| Crystal | Symmetry | Functional | Result |
|---|---|---|---|
| tetragonal Na$_5$AuI$_4$ | #139 | r2SCAN meta-GGA | unit cell volume 648.0 Å³; number of atoms in the cell 20 |
| cubic BaLa$_3$ | #221 | DFT (PBE) | conventional cell volume 162.4 Å³; number of atoms in the cell 4 |
| orthorhombic K$_2$CoO$_3$ | #63 | r2SCAN+U+rVV10 | volume of the conventional unit cell 422.9 Å³; number of atoms in the cell 24; volume per atom 17.62 Å³ |
| tetragonal La$_5$PbGe$_2$O | #140 | r2SCAN meta-GGA | conventional cell volume (Z = 4) 1050 Å³ |
| monoclinic SrCu$_5$Te$_6$ | #12 | PET-MAD-S 1.6 (machine-learned potential) | unit-cell volume 605.7 Å³; number of formula units Z 2 |
| hexagonal InHf$_4$N$_3$ | #194 | r2SCAN meta-GGA | unit cell volume 226.1 Å³; number of atoms in the cell 16 |
| RuSe2 | Pa-3 | DFT (PBEsol) | volume of the unit cell 207.2 Å³; number of formula units Z 4 |
| monoclinic KBr$_3$ | #15 | r2SCAN+rVV10 | unit cell volume (Z = 4) 554.7 Å³ |
| orthorhombic CuCd$_2$ScTe$_4$ | #42 | r2SCAN meta-GGA | volume of the conventional unit cell (Z = 4) 1048 Å³ |
| rhombohedral BiAlO$_3$ | #160 | PET-OMat-S (machine-learned potential) | volume of the unit cell (hexagonal axes) 172.5 Å³; number of formula units Z 3; volume per atom 11.50 Å³ |
| orthorhombic Ru$_2$Rh | #63 | PET-OMat-S (machine-learned potential) | volume of the conventional unit cell (Z = 4) 166.1 Å³ |
| trigonal CaZr$_4$Al$_2$C$_3$ | #164 | r2SCAN meta-GGA | unit cell volume (10 atoms) 173.6 Å³ |
| ScRuFe2O6 | R3 | SevenNet-l3i5 (machine-learned potential) | unit-cell volume (hexagonal axes) 339.2 Å³; number of atoms in the cell 30; volume per atom 11.31 Å³ |
| orthorhombic TiNi$_2$Si$_2$ | #69 | DFT (PBEsol) | volume of the conventional unit cell (20 atoms) 252.4 Å³ |
| tetragonal Sn$_2$Ta$_2$O$_7$ | #109 | r2SCAN meta-GGA | unit-cell volume 609.0 Å³; number of atoms in the cell 44 |
| tetragonal Nb$_2$WCrN$_2$ | #99 | r2SCAN meta-GGA | unit cell volume 70.66 Å³; number of formula units Z 1; volume per atom 11.78 Å³ |